Simulation summary

| Formula | Space group | Case | Method | Result |
|---|---|---|---|---|
| L12 TiPd3 | Pm-3m | +1.5% (111) biaxial strain | DFT-HSE06 | theoretical band gap 0.00 eV |
| Y3Au2Ga7 | Cmmm | - | DFT-r2SCAN | NN Ga–Ga separation 2.44 angstrom; Au–Ga nearest-neighbor distance 2.48 angstrom; Y–Ga nearest-neighbor distance 2.97 angstrom |
| RbEuW2O8 | C2/c | - | DFT-r2SCAN | cell volume per atom 13.7 Å3/atom |
| Pt5InP | P4/mmm | - | DFT-r2SCAN | worst-axis resistivity scaling figure of merit ρ0 × λ 34.2 ×10⁻¹⁶ Ω m² |
| Ca14Zn4Al12O35 | F23 | - | DFT-r2SCAN | energy above the convex hull 64 meV/atom; cohesive energy of the solid 5.77 eV per atom; ρ_calc 3.46 g/cm³ |
| Zr8MnNi | C2/m | m/n superlattice, m = 1, n = 1 | DFT-r2SCAN | theoretical band gap 0.00 eV |
| Mg(0001) (P63/mmc) covered by TaN(11-20) (P-62m) | - | - | r2SCAN+rVV10 | shortest nearest-neighbour distance across the interface 2.08 angstrom |
| AlB2-type tantalum diboride | - | - | DFT-r2SCAN | reflectance at 450 nm 69 %; reflectance at 550 nm 68 %; reflectance at 633 nm 71 %; reflectance at 650 nm 72 % |